DFT results

Within r²SCAN+rVV10, monoclinic As$_{6}$Ca$_{3}$CeTh$_{2}$ (C2/m) is found to have a unit cell volume (24 atoms) of 646.1 Å³. orthorhombic In$_{2}$MoO$_{8}$S (Cmmm) was studied in PBEsol, where its unit cell volume equals 266.3 Å³, its number of atoms in the cell equals 24 and its volume per atom equals 11.10 Å³. monoclinic Ba$_{2}$Se$_{4}$Si (P2$_{1}$/m) was studied in HSE06, where its unit cell volume (Z = 2) equals 432.0 Å³. rhombohedral FeLiO$_{6}$Sn$_{2}$ (R3) was studied in PBEsol, where its unit cell volume (hexagonal axes) equals 332.7 Å³ and its number of formula units Z equals 3.